DFT results

| crystal | symmetry | method | bulk modulus B [GPa] |
|---|---|---|---|
| MgCrO₄ | P3₁21, #152 | DFT (r2SCAN) | 7 |